First-principles data

r2SCAN+rVV10 run on In2GaBi (space group P4/mmm) finished: minimum indium–gallium bond distance d_min = 3.06 angstrom, minimum indium–bismuth bond distance d_min = 3.40 angstrom
DFT (r2SCAN) run on monoclinic CaNb2O3(PO4)2 (space group C2/c) finished: minimum phosphorus–oxygen bond distance d_min = 1.51 angstrom, minimum niobium–oxygen bond distance d_min = 1.87 angstrom, minimum calcium–oxygen bond distance d_min = 2.34 angstrom